r2SCAN predicts that monoclinic Ti₁₄PtNiBi₁₆O₅₆ (C2, monoclinic) has a heat of formation of -2.23 eV per atom. r2SCAN predicts that orthorhombic Ga₅Rh₂Ca (Immm, orthorhombic) has a Ca-3d N(E_F) per eV per Ca atom of 0.23, a Rh-4d N(E_F) per eV per Rh atom of 0.47, a Ga-4s N(E_F) per eV per Ga atom of 0.040 and a Ga-4p N(E_F) per eV per Ga atom of 0.29. r2SCAN+rVV10 gives C38H8F20Mo2N2O8 (P-1) an avg. Bader charge (N) of -1.32 e, an avg. Bader charge (H) of 0.09 e, an avg. Bader charge (Mo) of 1.52 e, an avg. Bader charge (C) of 0.58 e, an avg. Bader charge (O) of -1.22 e and an avg. Bader charge (F) of -0.67 e. r2SCAN+rVV10 with HSE06 band edges predicts that Mg on Ga's site in Ga4GeSb2Te (I-42m) (in the growth that favours it most) has a ΔH_f (E_F = E_VBM + E_g/2) of 1.11 eV. r2SCAN predicts that tetragonal Pt₅Pd₂Nb (I4/mmm, tetragonal) has an average volume per atom of 15.4 A^3/atom. r2SCAN gives Mg2In3Ga (Pmm2) a hyperbolic bandwidth of 0.00 eV and an average interband ε₂ between 800 and 2500 nm of 49. r2SCAN gives hexagonal Zn₄Ag₃ (P6₃/m, hexagonal) an imaginary part of the dielectric constant due to interband transitions at 0.5 eV of 132, an imaginary part of the dielectric constant due to interband transitions at 0.75 eV of 78, an imaginary part of the dielectric constant due to interband transitions at 1 eV of 35, an imaginary part of the dielectric constant due to interband transitions at 1.25 eV of 20, an imaginary part of the dielectric constant due to interband transitions at 1.5 eV of 12 and an imaginary part of the dielectric constant due to interband transitions at 2 eV of 7.1. r2SCAN gives monoclinic Co₂Sr₂P₂N (C2/m, monoclinic) a mean Bader basin volume V_Bader of Sr of 17.7 Å^3, a mean Bader basin volume V_Bader of Co of 12.1 Å^3, a mean Bader basin volume V_Bader of P of 24.3 Å^3 and a mean Bader basin volume V_Bader of N of 13.7 Å^3. r2SCAN gives K₂Zn₂S₃O₁₂ langbeinite a rigidity modulus of 31.8 GPa, an E-modulus of 81.5 GPa, a Poisson's ratio σ of 0.28, a crystallographic density D_x of 3.38 g/cm³, a bulk modulus under hydrostatic loading of 61.5 GPa and an elastic anisotropy (universal index) of 0.03. r2SCAN gives monoclinic Li₃Cs₂H₅ (C2/m, monoclinic) a hole effective mass (harmonic mean over directions) of 1.023 m0. r2SCAN predicts that Pd7Ge2Bi (I4/mmm) has a Fermi-level density of states of 0.40 per eV per atom. r2SCAN+rVV10 with HSE06 band edges gives TiPtGe(110) contacted by Ta₃B₂(100) (remark: this method failed a lab check: a barrier's change between two metals on one substrate) an n-type barrier height of 1.11 eV and a p-type barrier height of 0.39 eV. r2SCAN gives orthorhombic AuPd₅Mg₂ (Pbam, orthorhombic) a Pd-4d N(E_F) per eV per Pd atom of 0.80 and an Au-5d N(E_F) per eV per Au atom of 0.22. r2SCAN+rVV10 predicts that monoclinic NpPb₂K₃S₆ (C2/m, monoclinic) has a per-atom electron population of the occupied K(3p) states of 6.0, a DOS-weighted average of E − E_VBM over occupied K 3p states of -13.28 eV, a per-atom electron population of the occupied Pb(6s) states of 1.9, a DOS-weighted average of E − E_VBM over occupied Pb 6s states of -6.44 eV, a per-atom electron population of the occupied Pb(6p) states of 1.5 and a per-atom electron population of the occupied Np(6d) states of 2.5. r2SCAN+U+rVV10 gives CsCuMnBr6 (P1) an energy above the convex hull of 77 meV per atom and a crystallographic density D_x of 4.51 g/cm³. r2SCAN predicts that LaV3O9 (C2221) has a rigidity modulus of 19.4 GPa, an E-modulus of 49.9 GPa, a Poisson's ratio σ of 0.29, a crystallographic density D_x of 3.44 g/cm³, a bulk modulus under hydrostatic loading of 36.6 GPa and an elastic anisotropy (universal index) of 2.1. r2SCAN predicts that Sc4Zn2Ga5 (P2/m) has a wavelength at the reflectance minimum of 540 nm and a R_min at the reflectivity dip of 48 %. r2SCAN predicts that rhombohedral Cu₆Si (R3̄m, rhombohedral) has a plasma energy of 7.75 eV, a root mean square (RMS) electron velocity on the Fermi surface of 9.98 ×10⁵ m/s, a product of electrical resistivity ρ and carrier mean free path λ of 8.30 ×10⁻¹⁶ Ω m², a lowest plasma frequency ω_p of 7.33 eV, a maximum Drude plasma frequency of 7.95 eV and a ρλ along the most favorable axis of 7.79 ×10⁻¹⁶ Ω m². r2SCAN gives RbTl2CdF5 (Immm) an average electron effective mass of 0.63 m0. vdW-DF3-opt1 gives monoclinic Pb₃SnCa₂Te₆ (C2, monoclinic) a calculated E_gap of 0.96 eV. r2SCAN gives rhombohedral silver indium disulfide (R3m, rhombohedral) an elastic tensor component C11 of 97.1 GPa, an elastic tensor component C12 of 47.8 GPa, an elastic tensor component C13 of 54.3 GPa, an elastic tensor component C33 of 126 GPa, an elastic tensor component C44 of 12.5 GPa and an elastic tensor component C14 of -8.1 GPa. rev-vdW-DF2 predicts that HfH2Te2 (C2/m) has an electronic density of states near the Fermi level (within about 0.2 eV) of 0.178 states/eV per atom. r2SCAN gives orthorhombic Al₄CuPtCa₂ (Amm2, orthorhombic) an elastic tensor component C44 of 43.3 GPa, an elastic tensor component C55 of 40.7 GPa and an elastic tensor component C66 of 77.5 GPa. HSE06 predicts that an In–C defect pair (In_Ga–C_N) in wurtzite gallium mononitride has an acceptor ionization energy (0/−) of 1.02 eV and a (0/−) thermodynamic transition level below the conduction band edge of 2.18 eV.